{"formula": "TlZnRhF6", "sg": "Imma", "xc": "DFT (r2SCAN)", "number of 4d electrons per rhodium atom in filled states": 7.1, "mean energy of the filled rhodium 4d states measured from the valence band edge [eV]": -1.94, "number of 2p electrons per fluorine atom in filled states": 5.6, "mean energy of the filled fluorine 2p states measured from the valence band edge [eV]": -4.41}
{"formula": "BaYAgTe3", "sg": "Cmcm", "case": "at 300 K", "xc": "r2SCAN+rVV10", "phononic part of the thermal conductivity for heat flow along the crystallographic a axis [W m-1 K-1]": 2.0, "lattice contribution to the b-axis thermal conductivity [W m-1 K-1]": 0.98, "lattice part of the thermal conductivity along c [W m-1 K-1]": 1.3}
{"formula": "Ca2LaPaBi4", "sg": "P2/m", "xc": "r2SCAN+rVV10", "electron DOS mass m_de [mₑ]": 3.4, "conduction-band effective DOS at 300 K [per cm³]": 1.6e+20, "energy separation to the next conduction band [eV]": 0.00, "m_h* [mₑ]": 0.52, "effective hole mass for density of states calculations [mₑ]": 1.1, "effective density of states in the valence band at 300 K [per cm³]": 2.8e+19}
{"formula": "TlCd2InF8", "sg": "P2/m", "xc": "DFT (r2SCAN)", "ΔE_hull [meV per atom]": 85, "cohesive energy of the solid [eV/atom]": 3.58, "mass density [g/cm^3]": 5.98, "ΔH_f (incl. SOC) [eV/atom]": -2.421}
{"formula": "CuGa3As2Te2", "sg": "P-4m2", "case": "p-type conduction", "xc": "r2SCAN + SOC", "remark": "The undoped crystal's own electrons and holes change the coefficient by 10 μV/K or more up to 10¹⁹ per cm³ at 600 K and up to 10¹⁹ at 900 K, and the second set's often at heavier doping and lower temperature too. Those values, of which some even have their sign reversed, hang on the gap, and on giving electrons and holes the same relaxation time. r2SCAN usually makes a gap too narrow. HSE06 gives these bands a gap of 0.80 eV", "largest ratio of power factor to scattering time at 300 K with a thermopower of at least 100 μV/K in magnitude [×10¹⁰ W/(m K² s)]": 6.8, "largest ratio of power factor to scattering time at 600 K with a thermopower of at least 100 μV/K in magnitude [×10¹⁰ W/(m K² s)]": 33}
{"formula": "double perovskite strontium magnesium molybdenum oxide", "sg": "I4/m", "case": "Mg-on-Sr antisite, in the growth that favours it most", "xc": "r2SCAN with HSE06 band edges", "defect formation energy with E_F halfway between the VBM and CBM [eV]": 2.15}
{"formula": "yttrium aluminium monoclinic (Y4Al2O9)", "xc": "DFT (r2SCAN)", "specific heat capacity at constant volume c_V (T = 298 K) [J/g·K]": 0.506}
{"formula": "CuVF3", "sg": "F-43m", "xc": "r2SCAN+U", "volume [Å^3/atom]": 14}
{"formula": "CuAu (101) coating on tetragonal zirconia-type HfO2 (101)", "xc": "r2SCAN+rVV10 with HSE06 band edges", "n-type Schottky barrier [eV]": 2.46}
{"formula": "cubic PdGa (111)/monoclinic Y2SiO5 (10-1) stack", "xc": "r2SCAN+rVV10", "remark": "this method failed a lab check: work of separation", "ideal work of separation [J/m2]": 1.03}
{"formula": "CsKAuBi", "sg": "Ama2", "xc": "DFT (PBEsol)", "volume [Å^3/atom]": 39}
{"formula": "Ca2Ge3O8", "sg": "C2/m", "case": "H at an interstitial site, in the growth that favours it most", "xc": "r2SCAN with HSE06 band edges", "remark": "further charges may be stable", "E_f(q = +1, E_F = E_VBM) [eV]": -2.11, "E_f(q = -1, E_F = E_VBM) [eV]": 6.42}
{"formula": "Zr4GaSi", "sg": "P4/mcc", "xc": "DFT (r2SCAN)", "closest Ga–Ga contact distance [Å]": 2.68, "closest Si–Si contact distance [Å]": 2.68, "NN Zr–Si separation [Å]": 2.83}
{"formula": "Cd4Al6MoO16", "sg": "I-43m", "case": "vacancy on the O sublattice, site 24g at 0.14 0.14 0.57", "xc": "DD-RSH-CAM", "remark": "further charges may be stable", "E(2+/+) - E_VBM [eV]": 4.68, "E_CBM - E(2+/+) [eV]": 2.27, "E(+/0) - E_VBM [eV]": 4.88, "donor ionization energy (+/0) [eV]": 2.07}
{"formula": "wurtz-stannite AgCd2GaS4", "xc": "r2SCAN-L", "enthalpy of formation [eV/atom]": -0.7}
{"formula": "Sr2Pd4Sn3Si", "sg": "P-4m2", "xc": "DFT (r2SCAN)", "calculated band-gap energy [eV]": 0.0}
{"formula": "cubic NbN (100)/hexagonal WS2 (0001) stack", "xc": "r2SCAN+rVV10", "remark": "this method failed a lab check: work of separation", "ideal work of separation [J/m2]": 0.714}
{"formula": "Ca2RuZn3", "sg": "R-3m", "xc": "DFT (r2SCAN)", "ħω_p (intraband, unscreened) [eV]": 3.30, "minimum unscreened ħω_p over polarizations [eV]": 3.07, "energy of the lowest-lying plasmon [eV]": 4.80, "width Δ(ħω) of the transparency band above the plasmon [eV]": 0.00, "plasmonic quality factor −ε_1/ε_2 at 633 nm": 0.12, "solar absorptance of an opaque sample [%]": 40}
{"formula": "CrTi3Se6", "sg": "R-3", "xc": "DFT (r2SCAN)", "DOS(E_F) [per eV per atom]": 0.48}
{"formula": "Ni2PdS4", "sg": "Cmmm", "xc": "DFT (r2SCAN)", "remark": "doubtful: two programs disagree under PBEsol", "enthalpy of formation [eV/atom]": -0.3}
{"formula": "Ti4InSbN2", "sg": "P-6m2", "xc": "DFT (r2SCAN)", "enthalpy of formation [eV/atom]": -1.2}
{"formula": "ErAuAl4Ge2", "sg": "R-3m", "xc": "time-dependent r2SCAN", "energy loss at the strongest EEL peak by time-dependent density functional theory [eV]": 16.0}
{"formula": "Ag2GaBS4", "sg": "I-4", "case": "S on B's site", "xc": "r2SCAN with HSE06 band edges", "acceptor ionization energy (0/−) [eV]": 1.00, "E_CBM - E(0/−) [eV]": 1.82, "E(−/2−) - E_VBM [eV]": 1.91, "E_CBM - E(−/2−) [eV]": 0.91, "E(2−/3−) - E_VBM [eV]": 2.12, "E_CBM - E(2−/3−) [eV]": 0.70}
{"formula": "Mn5PdPt4", "sg": "C2/m", "xc": "DFT (r2SCAN)", "maximum local magnetic moment [μ_B]": 4.06, "magnetisation μ_0M [T]": 0.00, "magnitude of the spin polarization at the Fermi level [%]": 0.00, "energy of the lowest non-ferromagnetic order relative to the ferromagnetic state [meV per magnetic atom]": -177}